First-principles data

| formula | space group | theory | remark | result |
|---|---|---|---|---|
| TiTaSe4 | P2/m | r2SCAN+rVV10 | - | unit-cell volume 132.8 Å³; number of formula units Z 1 |
| BiSbTe<sub>3</sub> | No. 8 | PBE+D3(BJ) | - | unit cell volume 976.1 Å³; number of atoms in the cell 30 |
| rhombohedral Ni<sub>3</sub>S<sub>2</sub> | - | PBEsol | - | unit cell volume (hexagonal axes, 15 atoms) 192.7 Å³ |
| La2HfN | Immm | r2SCAN+D3(BJ) | - | unit cell volume 202.9 Å³; number of formula units Z 2 |
| Cd<sub>4</sub>S<sub>2</sub>SeTe | No. 115 | LDA | - | volume of the conventional unit cell 215.9 Å³; number of formula units Z 1; volume per atom 26.99 Å³ |
| tetragonal LaVO<sub>4</sub> | - | MACE-MPA-0 (machine-learned potential) | - | cell volume (Z = 4) 374.6 Å³ |
| Cs<sub>4</sub>SnTe<sub>4</sub> | No. 121 | r2SCAN+rVV10 | - | cell volume (18 atoms) 1276 Å³; volume per atom 70.87 Å³ |
| Na<sub>2</sub>CuO<sub>2</sub> | No. 12 | r2SCAN+U | - | volume of the conventional unit cell 246.2 Å³; number of formula units Z 4; volume per atom 12.31 Å³ |
| Cs<sub>2</sub>La<sub>2</sub>TeSe<sub>3</sub> | No. 156 | optPBE-vdW | - | unit cell volume 307.4 Å³; number of formula units Z 1 |
| Co<sub>2</sub>TeS<sub>2</sub>O<sub>8</sub> | No. 15 | PBE+U | - | unit-cell volume (52 atoms) 798.7 Å³; volume per atom 15.36 Å³ |
| CaLa2ZrO6 | R-3 | vdW-DF-cx | - | unit cell volume (hexagonal axes) 440.0 Å³; number of atoms in the cell 30 |
| SrAg<sub>2</sub>Zn<sub>2</sub> | No. 139 | r2SCAN | - | volume of the unit cell 215.8 Å³; number of formula units Z 2 |
| rock-salt ZrN | Fm-3m | optB88-vdW | - | volume of the conventional unit cell 97.15 Å³; number of atoms in the cell 8 |
| Pt<sub>7</sub>Cu | No. 225 | EAM (force field) | - | unit cell volume 463.3 Å³; number of atoms in the cell 32 |
| InGaBN<sub>3</sub> | No. 156 | PET-OMAD-S (machine-learned potential) | - | volume of the unit cell (Z = 1) 64.78 Å³ |
| GdInAl3 | I4mm | HSE03 | not the ground state | cell volume V 217.0 Å³; number of atoms in the cell 10 |
| ScTi2Mn3 | P4/mmm | PBEsol | - | cell volume 82.66 Å³; number of formula units Z 1 |
| PdSe | P42/m | r2SCAN | - | volume of the unit cell (16 atoms) 320.8 Å³ |
| AuSbS<sub>2</sub> | No. 166 | r2SCAN+rVV10 | - | volume of the unit cell (hexagonal axes) 314.0 Å³; number of atoms in the cell 12; volume per atom 26.17 Å³ |
| GdNiBC | No. 129 | r2SCAN | - | cell volume V (8 atoms) 98.48 Å³ |
| Na7NbSiSe8 | P1 | HSE06 | - | volume of the conventional unit cell (17 atoms) 467.3 Å³; volume per atom 27.49 Å³ |
| BaTiO<sub>3</sub> | No. 38 | PBEsol | - | unit cell volume (Z = 2) 126.8 Å³ |
| NbMn<sub>2</sub>Al | No. 225 | SevenNet-l3i5 (machine-learned potential) | - | conventional cell volume 217.3 Å³; number of atoms in the cell 16; volume per atom 13.58 Å³ |
| ScAgIn<sub>2</sub> | No. 225 | r2SCAN | - | unit cell volume 339.3 Å³; number of atoms in the cell 16 |
| Zr<sub>4</sub>Sn<sub>2</sub>CN | No. 164 | PET-OMat-S (machine-learned potential) | - | unit-cell volume 142.6 Å³; number of atoms in the cell 8 |
| Pr<sub>10</sub>Mn<sub>3</sub>Sb<sub>3</sub> | No. 189 | PBE | - | cell volume 492.8 Å³; number of atoms in the cell 16 |
| Ca2AuZn3 | R-3m | LDA | - | unit cell volume (hexagonal axes, 18 atoms) 332.1 Å³ |
| Fe3Pt2PdNi6 | Pmm2 | PBEsol | - | unit cell volume (Z = 1) 142.7 Å³ |
| SrAu<sub>2</sub>Zn<sub>2</sub> | No. 69 | PBEsol | - | volume of the conventional unit cell 415.8 Å³; number of formula units Z 4; volume per atom 20.79 Å³ |
| SnPbZn<sub>2</sub>SeTe<sub>3</sub> | No. 6 | SevenNet-l3i5 (machine-learned potential) | - | unit cell volume (Z = 1) 254.1 Å³ |
| Hf<sub>2</sub>PbC MAX phase | - | r2SCAN | - | unit-cell volume (8 atoms) 143.5 Å³; volume per atom 17.94 Å³ |
| Fr<sub>2</sub>KLuI<sub>6</sub> | No. 225 | PET-MAD-S 1.6 (machine-learned potential) | - | cell volume V 2024 Å³; number of formula units Z 4 |